[r2SCAN+rVV10] monoclinic AgScTe₂ [P2/m, #10]: EFG tensor eigenvalue V_zz for Ag = -3.80 ×10²¹ V/m², Ag quadrupolar asymmetry parameter η_Q = 0.49
[r2SCAN+U] triclinic AgFeO₄ [P1̄, #2], at 300 K: frequency ω at which the normalized cumulative κ_L of 100 nm grains reaches 50% = 65 1/cm, frequency ω at which the normalized cumulative κ_L of 100 nm grains reaches 90% = 175 1/cm
[DFT-r2SCAN] Sr3Pd6PtB2 [R-3m]: EFG tensor eigenvalue V_zz for Pd = -9.04 ×10²¹ V/m², Pd quadrupolar asymmetry parameter η_Q = 0.91, abs(C_Q) for Pd = 144 MHz, maximum palladium nuclear quadrupole resonance (NQR) frequency = 38.7 MHz, EFG tensor eigenvalue V_zz for B = -0.42 ×10²¹ V/m², B quadrupolar asymmetry parameter η_Q = 0.00
[r2SCAN+rVV10 shifted to the HSE06 gap] triclinic C₁₅H₁₅ClN₂O₃ [P1̄, #2]: index of refraction at 21° to the b-axis for a wavelength of 589 nm = 1.63, index of refraction at 589 nm for light polarized 39° from the c-axis = 1.75, real part of the refractive index at 589 nm with the electric field 46° off the a axis = 1.94